## Eu2FIO (space group Cmme)
r2SCAN+rVV10 results
crystal density: 6.85 g/cm^3
E_hull (compound itself excluded from the hull): 5 meV/atom
crystal binding energy relative to isolated atoms: 5.08 eV/atom
N(EF): 0.31 per eV per atom

## N2TeTh2 (space group P-3m1)
r2SCAN meta-GGA results
crystal density: 9.35 g/cm^3
E_hull (compound itself excluded from the hull): 83 meV/atom
crystal binding energy relative to isolated atoms: 6.74 eV/atom
measured: N2TeTh2 ((Na0.25Bi0.75)2O2Cl type, I4/mmm): density 9.44 g/cm³ (X-ray density)

## Co5LiO8 (space group F-43m)
r2SCAN+U results
crystal density: 5.56 g/cm^3
E_hull (compound itself excluded from the hull): 7 meV/atom

## NaLi6TaO6 (space group R-3m)
r2SCAN meta-GGA results
crystal density: 4.16 g/cm^3
E_hull (compound itself excluded from the hull): 19 meV/atom
crystal binding energy relative to isolated atoms: 4.89 eV/atom